Cs2CaThTe4 in P2/m by r2SCAN+rVV10 → occupied Te 5s band center relative to the valence band maximum -9.78 eV, 5p orbital population per Te atom (occupied states) 4.9, occupied Te 5p band center relative to the valence band maximum -1.25 eV
Na3Sc2SbTe6 in C2/m by r2SCAN+rVV10 → occupied Te 5s band center relative to the valence band maximum -10.56 eV, 5p orbital population per Te atom (occupied states) 4.8, occupied Te 5p band center relative to the valence band maximum -2.02 eV
Tl4TiSe4 in P21/c by r2SCAN+rVV10 → occupied Se 4p band center relative to the valence band maximum -1.55 eV
Zn2SnGeAs4 in I-4 by DFT-r2SCAN → occupied Ge 4s band center relative to the valence band maximum -9.58 eV, 4p orbital population per Ge atom (occupied states) 2.4, 4s orbital population per As atom (occupied states) 1.7, occupied As 4s band center relative to the valence band maximum -10.97 eV, 4p orbital population per As atom (occupied states) 4.0, occupied As 4p band center relative to the valence band maximum -2.94 eV
Zn2GaCr3Se8 in R-3m by DFT-r2SCAN → occupied Cr 3d band center relative to the valence band maximum -2.09 eV, 4p orbital population per Se atom (occupied states) 4.7, occupied Se 4p band center relative to the valence band maximum -2.72 eV
AgAsS2 in R-3 by DFT-r2SCAN → occupied S 3p band center relative to the valence band maximum -3.09 eV
VSbS4 in C2/m by r2SCAN+rVV10 → occupied S 3p band center relative to the valence band maximum -2.66 eV
CsLiNpCl6 in P-31c by r2SCAN+U → occupied Cl 3p band center relative to the valence band maximum -1.46 eV